Sc2Fe3Ir (space group P63/mmc) by r²SCAN => unit cell volume 182.3 Å³, number of formula units Z 2
B1 zinc oxide by PBEsol => conventional cell volume 77.59 Å³, number of formula units Z 4
FeNb2O3 (space group P4/mmm) by PBEsol => volume of the unit cell (Z = 1) 69.00 Å³
Mn4Zr2Si5 (space group Ibam) by PBE => unit-cell volume 605.4 Å³, number of atoms in the cell 44
Tl5HF4 (space group C2/m) by r²SCAN => conventional cell volume (Z = 2) 421.6 Å³
BaMgAg (space group P4/nmm) by PBEsol => volume of the unit cell 181.1 Å³, number of formula units Z 2
BaCo2F6 (space group P-31m) by PET-OMat-S (machine-learned potential) => volume of the unit cell 145.7 Å³, number of formula units Z 1
Ag6In2Sn (space group P-1) by r²SCAN => cell volume V 345.1 Å³, number of formula units Z 2
AlI2Cl (space group Cmc21) by r2SCAN+D4 => conventional cell volume (Z = 4) 643.4 Å³
BaAl2 (space group P6/mmm) by PBE => unit-cell volume 94.38 Å³, number of formula units Z 1
Hf3GeO8 (space group R-3) by PBEsol => cell volume V (hexagonal axes, Z = 3) 381.1 Å³, volume per atom 10.59 Å³
Cs2ThCl6 (space group Fm-3m) by MACE-MPA-0 (machine-learned potential) => volume of the conventional unit cell (Z = 4) 1397 Å³
Sr6PbO8 (space group Fm-3m) by PBEsol => unit cell volume 1044 Å³, number of formula units Z 4, volume per atom 17.40 Å³
V3Te2Se (space group Cmcm) by r2SCAN+rVV10 => unit-cell volume 505.9 Å³, number of atoms in the cell 24
TaVH2Se4 (space group P-6m2) by r2SCAN+rVV10 => conventional cell volume 130.3 Å³, number of atoms in the cell 8
Cs3LuBr6 (space group Fm-3m) by r²SCAN => unit cell volume 1824 Å³, number of formula units Z 4
CoPtNi2 (space group I-4m2) by r²SCAN => volume of the conventional unit cell (8 atoms) 95.68 Å³, volume per atom 11.96 Å³
Sr2Mg2AgAu3Zn2 (space group C2) by PBEsol => cell volume 435.6 Å³, number of atoms in the cell 20
InGa2BSb4 (space group Pm) by PBEsol => volume of the unit cell 216.3 Å³, number of formula units Z 1
CdHg3SeTe3 (space group Amm2) by mBEEF => cell volume V 536.5 Å³, number of formula units Z 2, volume per atom 33.53 Å³
Sr3HfSnO7 (space group I4mm) by MACE-MPA-0 (machine-learned potential) => unit-cell volume (24 atoms) 355.5 Å³
Ruddlesden–Popper NaLaTiO4 by r²SCAN => unit-cell volume (Z = 2) 185.1 Å³, volume per atom 13.22 Å³
CaMnO(SeO3) (space group P-1) by r2SCAN+U => volume of the conventional unit cell 409.4 Å³, number of atoms in the cell 28
cotunnite-type ZrO2 (space group Pnma) by PBE => cell volume (12 atoms) 123.7 Å³